First-principles data

Within PBEsol+DMFT at 600 K with a fixed double counting, paramagnetic, Ti2V10Ga3Sb [Pmmm, No. 47] (double counting: fixed, bands: pbesol, kelvin: 600) is found to have a PM-state E_gap (DMFT) of 0.0 eV, a mass renormalisation factor within DMFT of 1.47, a Sommerfeld parameter γ per f.u. in dynamical mean-field theory (DMFT) of 109.4 mJ/(mol K²), a largest dynamically screened local magnetic moment along a single axis in the paramagnetic phase (DMFT) of 0.60 Bohr magnetons and a largest DMFT instantaneous on-site magnetic moment (z component) of 2.02 Bohr magnetons.
Within HISS, InB2P2Sb [P3m1, No. 156] is found to have a lowest optical-branch frequency at the BZ center (negative for an imaginary mode) of 70.80 cm-1.